Simulation summary

AsLi6P [Amm2] by LDA → unit-cell volume (16 atoms) 232.7 Å³